First-principles data

At the r2SCAN+U+rVV10 level, the (010) surface of Fe3(PO4)2·8H2O (C2/m) (ending in 2 H over 2 O and 2 H) shows a cleavage energy per unit area of 40.7 meV/Å² and a mean tensile surface stress (τ11 + τ22)/2 of -0.3 N/m. At the r2SCAN+rVV10 level, the (001) facet of tetragonal TlCuSe (thallium copper selenide) (P4/nmm, #129) (top layer Tl, then Se) shows a cleavage energy per unit area of 28.9 meV/Å² and a mean tensile surface stress (τ11 + τ22)/2 of 0.2 N/m.